Calculated properties

Formula	Space group	Method	Result
ZrNiCuAl	P-3m1	r²SCAN	shear elastic modulus 73.9 GPa; E 190 GPa; Poisson coefficient 0.29; theoretical density 6.71 g cm⁻³; incompressibility K 148 GPa; universal anisotropy 0.16
Nb4ZnB	P4/mcc	r²SCAN	shear elastic modulus 99.8 GPa; E 254 GPa; Poisson coefficient 0.27; theoretical density 8.12 g cm⁻³; incompressibility K 187 GPa; universal anisotropy 0.36
Mg3Ir5Si2	P4/mbm	r²SCAN	shear elastic modulus 69.2 GPa; E 184 GPa; Poisson coefficient 0.33; theoretical density 12.1 g cm⁻³; incompressibility K 177 GPa; universal anisotropy 1.8
ZrTi2Te	Cmcm	r²SCAN	shear elastic modulus 31 GPa; E 86 GPa
YFeSn2	P-1	r²SCAN	shear elastic modulus 21.4 GPa; E 57.7 GPa; Poisson coefficient 0.35; theoretical density 6.78 g cm⁻³; incompressibility K 58.8 GPa; universal anisotropy 3.0
Cd3SeS2	Fdd2	r2SCAN+rVV10	shear elastic modulus 15.5 GPa; E 42.8 GPa; Poisson coefficient 0.38; theoretical density 5.09 g cm⁻³; incompressibility K 59.8 GPa; universal anisotropy 1.4
NaSn2Sb2	R3m	r2SCAN+rVV10	shear elastic modulus 11 GPa; E 29 GPa
Ba2CaB6O12	R-3	r²SCAN	shear elastic modulus 26.0 GPa; E 67.6 GPa; Poisson coefficient 0.30; theoretical density 3.63 g cm⁻³; incompressibility K 47.7 GPa; universal anisotropy 4.1